Simulation summary

a GaN channel with an a-Nd₀.₉Si₀.₁O₁.₅₅ dielectric was studied in r²SCAN with hybrid band edges (remark: a learned potential made the glass; 4f levels left out), where its hole barrier height equals 0.253 eV.
Within r2SCAN, NbCoIrZn intermetallic [F4̄3m] is found to have a bulk modulus of 217 GPa.
Within r²SCAN+rVV10, Rb2LaNpTe4 [P2/m] is found to have an effective hole mass along a direction tilted 3° from the normal to the b–c plane of 1.9 m₀, an effective mass of holes in the b direction of 3.4 m₀ and a m* of holes at 3° from the c-axis of 6.3 m₀.
Aluminum substituting for zirconium (AlZr) in orthorhombic perovskite CaZrO₃ was studied in r²SCAN with HSE06 band edges (remark: further charges may be stable), where its trap level Et − Ev (0/-) equals 1.24 eV and its trap depth Ec − Et (0/-) equals 4.40 eV.
Within r²SCAN+U shifted to the HSE06 gap, Ca₂FeSbO₆ [P2₁/c] is found to have a direct absorption edge (α = 1 μm⁻¹) of 3.86 eV, a computed optical absorption onset relative to Eg of 0.36 eV, a direct absorption edge (α = 10 μm⁻¹) of 4.07 eV, a coefficient of direct absorption for 589 nm light of 0.00 per μm and a limiting efficiency of a 0.5-micrometre-thick solar cell based on the direct absorption spectrum of 0.2 %.
Within PET-MAD-S 1.6 (machine-learned potential), TlNa₂Bi intermetallic [Pmmn] is found to have a G_VRH of 11.84 GPa, an E_VRH of 29.73 GPa, a Poisson's ratio (Voigt–Reuss–Hill average) of 0.256, a longitudinal wave speed cL in a polycrystal of 2.314 km/s, a polycrystalline shear wave velocity of 1.326 km/s and a Debye temperature from elastic wave velocities of 143.9 K.
Chlorine substituting for sulfur (ClS) in cadmium beryllium sulfide CdBeS₂ [Pna2₁] (crystallographic site 4a located at 0.05, 0.6, 0.66) was studied in r²SCAN with HSE06 band edges, where its unpaired electron number in the q = +1 state equals 0.00, its unpaired electron number in the q = 0 state equals 1 and its unpaired electron number in the q = -1 state equals 0.00.
Within r2SCAN, TaVRu intermetallic [I4mm] is found to have an antiferromagnetic-to-paramagnetic transition temperature of 82 K, a mean-field ordering temperature of 97 K and a bandwidth of the spin-wave dispersion of 135 meV.
Within PET-OMat-S (machine-learned potential), a neutral copper-site vacancy (VCu) (next to 7 Au, 4 Cu and 1 Pt) in PtAu₅Cu₆ intermetallic [Immm] (relative to the pure elements, supercell of 36 atoms) is found to have a formation energy E_f of 0.59 eV.
Li3V2(PO4)3 [P21/c] was studied in r²SCAN+U, where its hole effective density of states (Nv) at room temperature equals 5.9e+20 cm⁻³, its energy separation to the next valence band of the same spin equals 0.00 eV and its energy distance to the opposite-spin VBM equals 1.83 eV.
the barium tin telluride BaSn₄Te₅ [Immm] was studied in r²SCAN+rVV10, where its electron effective mass me* along the b direction equals 0.054 m₀, its me* along a equals 0.58 m₀ and its effective electron mass in the c direction equals 1.0 m₀.
As₄₉Te₄₀Se₁₁ glass was studied in r²SCAN+rVV10 (remark: a learned potential made the glass; this method failed its lab check; its conductivities tend to be low), where its Allen–Feldman (AF) thermal conductivity at room temperature equals 0.136 W/(m K) and its thermal diffusivity α at room temperature equals 0.105 mm²/s.
A selenium–magnesium defect pair (SeAs–MgGa) in zinc-blende GaAs was studied in HSE06 (remark: shallow levels aren't counted), where its only stable charge state equals 0 e.
Within r²SCAN+rVV10, C₁₆H₁₅CdClN₂O₂S [P1̄] is found to have a rigidity modulus of 5.4 GPa, an E of 14.4 GPa, a lateral contraction ratio ν of 0.32, a mass density of 1.82 g cm⁻³, a bulk modulus of 12.3 GPa and an AU of 3.9.
Within r²SCAN+rVV10, I4/mmm Ca4Bi2O(001) on P2/c ScTaO4(11-1) is found to have a work of separation W_sep of 0.771 J/m², a minimum atom–atom distance between film and substrate of 2.20 Å and an interfacial dipole energy of -0.158 eV.
A magnesium-on-vanadium antisite defect (Mg_V) in magnesium vanadium nitride Mg₂VN₃ [Cmc2₁] was studied in HSE06, where its trap level Et − Ev (2-/3-) equals 2.18 eV and its trap depth Ec − Et (2-/3-) equals 0.88 eV.
Within HSE06, Cu on Si's site in Y3CuSiS7 [P63] (remark: further charges may be stable) is found to have a trap level Et − Ev (+/0) of 0.29 eV, a trap depth Ec − Et (+/0) of 2.46 eV, a trap level Et − Ev (0/2-) of 0.94 eV, a trap depth Ec − Et (0/2-) of 1.81 eV, a trap level Et − Ev (2-/3-) of 1.52 eV and a trap depth Ec − Et (2-/3-) of 1.23 eV.
Pd₄Cu₄Au intermetallic [I4/mmm] was studied in r2SCAN, where its electric field gradient Vzz at Pd equals -1.06 ×10²¹ V/m², its magnitude of CQ(Pd) equals 16.9 MHz, its highest NQR transition frequency for Pd equals 4.71 MHz, its electric field gradient Vzz at Cu equals -1.17 ×10²¹ V/m² and its asymmetry parameter of the electric field gradient at Cu equals 0.42.
A random alloy of Y0.75Ca0.25PtGe2 [Immm] was studied in r2SCAN, where its alloy mixing energy E_mix equals -3.6 meV atom⁻¹, its ΔH_mix/[x(1 − x)] equals -0.077 eV per shared site, its mass density equals 8.92 g cm⁻³ and its volume in excess of the Vegard's law prediction equals 0.0 %.
Within r²SCAN+rVV10, trigonal Te(101̄0) covered by rhombohedral IrF₃(101̄4) is found to have a work of separation W_sep of 2.15 J/m², a minimum atom–atom distance between film and substrate of 2.46 Å and an interfacial dipole energy of 2.44 eV.
Within HSE06+SOC, electron transport in BiAlTeO₆ [P312] is found to have an absolute Seebeck coefficient S(T = 300 K) at doping level N = 1e+18 cm⁻³ of -449 μV K⁻¹, an absolute Seebeck coefficient S(T = 300 K) at doping level N = 1e+19 cm⁻³ of -257 μV K⁻¹, an absolute Seebeck coefficient S(T = 300 K) at doping level N = 1e+20 cm⁻³ of -108 μV K⁻¹ and an absolute Seebeck coefficient S(T = 300 K) at doping level N = 1e+21 cm⁻³ of -38 μV K⁻¹.
the bismuth indium selenide BiInSe₃ [Cmc2₁] was studied in r2SCAN, where its powder SHG coefficient equals 19.4 pm/V, its largest second-harmonic generation d coefficient for all-parallel polarisations equals 33.2 pm/V and its Miller coefficient equals 0.024 pm/V.
The oxygen self-interstitial (Oᵢ) in silver gold indium oxide AgAuIn₂O₄ [P6̄m2] was studied in HSE06 (remark: further charges may be stable), where its trap level Et − Ev (0/-) equals 0.12 eV and its trap depth Ec − Et (0/-) equals 0.61 eV.
Within r²SCAN+SOC, HgInPSe [R3m] (remark: The undoped crystal's own electrons and holes change the coefficient by 10 μV/K or more up to 10¹⁸ per cm³ at 300 K, up to 10¹⁹ at 600 K and up to 10¹⁹ at 900 K, and the second set's often at heavier doping and lower temperature too. Those values, of which some even have their sign reversed, hang on the gap, and on giving electrons and holes the same relaxation time. r2SCAN usually makes a gap too narrow. HSE06 gives these bands a gap of 0.55 eV) is found to have a thermopower S (undoped, a direction, 300 K) of -245 μV K⁻¹, a thermopower S (undoped, a direction, 600 K) of -129 μV K⁻¹, a thermopower S (undoped, a direction, 900 K) of -89 μV K⁻¹, a c-axis Seebeck coefficient αc (undoped, T = 300 K) of -320 μV K⁻¹, a c-axis Seebeck coefficient αc (undoped, T = 600 K) of -180 μV K⁻¹ and a c-axis Seebeck coefficient αc (undoped, T = 900 K) of -139 μV K⁻¹.